We ran r2SCAN on Ti4Ta2NbMo2 [P-1, #2] and found that its abs. cross section per particle volume (small sphere in water, 400–700 nm) is 13 μm²/μm³ and its abs. cross section per particle volume (small sphere in water, 700–1350 nm) is 4.0 μm²/μm³.
We ran r2SCAN on Sc2Pt2Ag [P4/mbm, #127] and found that its abs. cross section per particle volume (small sphere in water, 400–700 nm) is 21 μm²/μm³ and its abs. cross section per particle volume (small sphere in water, 700–1350 nm) is 5.6 μm²/μm³.
We ran r2SCAN on Ni3Zn2Al8 [Cmmm, #65] and found that its abs. cross section per particle volume (small sphere in water, 400–700 nm) is 13 μm²/μm³ and its abs. cross section per particle volume (small sphere in water, 700–1350 nm) is 6.5 μm²/μm³.
When Ba3SiBr2 [Immm, #71] is calculated with r2SCAN+rVV10, the abs. cross section per particle volume (small sphere in water, 400–700 nm) is 18 μm²/μm³ and the abs. cross section per particle volume (small sphere in water, 700–1350 nm) is 7.2 μm²/μm³.
When Zr4TiZn [Cmmm, #65] is calculated with r2SCAN, the abs. cross section per particle volume (small sphere in water, 400–700 nm) is 14 μm²/μm³ and the abs. cross section per particle volume (small sphere in water, 700–1350 nm) is 3.9 μm²/μm³.
We ran r2SCAN on ordered Mg0.5Zn0.5HfRh2 [R-3m, #166] and found that its abs. cross section per particle volume (small sphere in water, 400–700 nm) is 18 μm²/μm³ and its abs. cross section per particle volume (small sphere in water, 700–1350 nm) is 4.6 μm²/μm³.
When ZrTaAl4 [F-43m, #216] is calculated with r2SCAN, the abs. cross section per particle volume (small sphere in water, 400–700 nm) is 11 μm²/μm³ and the abs. cross section per particle volume (small sphere in water, 700–1350 nm) is 5.7 μm²/μm³.
When Cu3Co3S8 [R-3m] is calculated with r2SCAN, the abs. cross section per particle volume (small sphere in water, 400–700 nm) is 18 μm²/μm³ and the abs. cross section per particle volume (small sphere in water, 700–1350 nm) is 6.5 μm²/μm³.
We ran r2SCAN on Zr3Ir [I-42m] and found that its abs. cross section per particle volume (small sphere in water, 400–700 nm) is 15 μm²/μm³ and its abs. cross section per particle volume (small sphere in water, 700–1350 nm) is 3.8 μm²/μm³.
When UCr2Si2 [I4/mmm, #139] is calculated with r2SCAN, the abs. cross section per particle volume (small sphere in water, 400–700 nm) is 13 μm²/μm³ and the abs. cross section per particle volume (small sphere in water, 700–1350 nm) is 4.1 μm²/μm³.
When BaMg2AuGe [I4mm, #107] is calculated with r2SCAN, the abs. cross section per particle volume (small sphere in water, 400–700 nm) is 17 μm²/μm³ and the abs. cross section per particle volume (small sphere in water, 700–1350 nm) is 6.2 μm²/μm³.
We ran r2SCAN on YPd6Au5 [Cmmm, #65] and found that its abs. cross section per particle volume (small sphere in water, 400–700 nm) is 16 μm²/μm³ and its abs. cross section per particle volume (small sphere in water, 700–1350 nm) is 5.7 μm²/μm³.